r²SCAN+U gives CaCrF7 [Imma] a conventional cell volume of 595.4 Å³ and a number of atoms in the cell of 36.
revPBE gives ClNaO3 [P213] a conventional cell volume (20 atoms) of 329.2 Å³.
r²SCAN+U gives Mn2O20Ta6Zn3 [P1] a conventional cell volume of 370.1 Å³, a number of atoms in the cell of 31 and a volume per atom of 11.94 Å³.
r2SCAN predicts that GeW3 [P4/nmm] has a conventional cell volume of 124.2 Å³ and a number of formula units Z of 2.
r²SCAN+rVV10 gives CdO3Te [Pnma] a conventional cell volume of 281.2 Å³ and a number of formula units Z of 4.
PBE+U predicts that Mn4O9V2 [P-3c1] has a conventional cell volume of 336.0 Å³ and a number of formula units Z of 2.
r2SCAN gives CaZn2P2 [P-3m1] a conventional cell volume (5 atoms) of 95.00 Å³.
HSE06 gives Zr2GaN [R-3m] a conventional cell volume (hexagonal axes) of 191.5 Å³, a number of formula units Z of 3 and a volume per atom of 15.96 Å³.
r²SCAN+rVV10 gives Ge5Te3 [P-3m1] a conventional cell volume of 2153 Å³, a number of formula units Z of 10 and a volume per atom of 26.91 Å³.
PBE+U gives Cs3F9V2 [P63/mmc] a conventional cell volume of 558.9 Å³ and a number of atoms in the cell of 28.
r2SCAN gives Al6Ca10N30Si13 [P1] a conventional cell volume of 687.9 Å³ and a number of atoms in the cell of 59.
PBEsol gives MgSnN2 [I-42d] a conventional cell volume (16 atoms) of 223.2 Å³.
r2SCAN predicts that GaO4V [C2/m] has a conventional cell volume of 272.9 Å³ and a number of atoms in the cell of 24.
r2SCAN gives Hg8N4ICl3 [P-3m1] a conventional cell volume of 433.4 Å³ and a number of formula units Z of 1.
PET-OMat-S (machine-learned potential) predicts that AsN3Nb2Ta2 [Pmm2] has a conventional cell volume (Z = 1) of 101.6 Å³ and a volume per atom of 12.70 Å³.
r2SCAN predicts that CdInLiMg [I4/mmm] has a conventional cell volume of 329.8 Å³ and a number of formula units Z of 4.